Simulation summary

Compound	Space group	Method	Remark	Debye mean of the sound speeds [km/s]	Highest sound speed in any direction [km/s]	Lowest sound speed in any direction [km/s]	Acoustic impedance of a polycrystal [MRayl]	Least lattice thermal conductivity at 300 K by Cahill's model [W/(m K)]
AgTa<sub>2</sub>Te<sub>4</sub>	Pm	r²SCAN	metallic, and in good metals electrons carry most of the heat	1.83	3.83	1.23	27.8	0.40